Computed values

Q: What does r2SCAN+rVV10 give for HgInS (C2/m)?
A: The effective mass mn* for electrons 4° away from the c axis is 0.29 m0, the effective mass of electrons along the crystallographic b axis is 0.37 m0 and the mn* at 4° to the bc-plane normal is 0.79 m0.

Task: estimate the r2SCAN+rVV10 result for the YTaO4 (010) (P2/c)/C (110) (Fd-3m) interface.
Answer: shortest interfacial contact distance 1.44 Å

Q: What does r2SCAN+rVV10 give for RbPmSe2 (R-3m)?
A: The me* in the ab plane is 0.47 m0 and the electron mass parallel to the c-axis is 0.71 m0.

Task: estimate the DFT-r2SCAN result for K3Ca2RhO6 (C2/m).
Answer: E above hull 5 meV atom⁻¹, crystal binding energy relative to isolated atoms 4.36 eV/atom and density 3.75 g cm⁻³

Q: What does r2SCAN+D3 give for TbMnO3 (Pnma) (remark: in its own antiferromagnetic order; 4f moments left out)?
A: The magnetic moment per atom is 0.0 μB/atom.

Task: estimate the DFT-r2SCAN result for V6MnFe5 (Immm).
Answer: elastic constant C11 242 GPa, elastic constant C12 48.1 GPa, elastic constant C13 43.8 GPa, elastic constant C22 238 GPa, elastic constant C23 48.7 GPa and elastic constant C33 242 GPa

Q: What does r2SCAN+rVV10 with HSE06 band edges give for a HfO2 (010) (Pbca)/4H SiC (11-20) junction?
A: The Ev(film) - Ev(substrate) is -2.90 eV and the Ec(film) - Ec(substrate) is -0.04 eV.

Task: estimate the r2SCAN shifted to the HSE06 gap result for Mg2ScCr3Se8 (R-3m).
Answer: calculated optical absorption onset relative to Eg 0.34 eV, threshold energy for direct absorption of 10 per micrometer 2.36 eV, direct contribution to the absorption coefficient at 589 nm 0.00 per μm and ideal solar cell efficiency for a 0.5 μm thick absorber with direct absorption only 15.1 %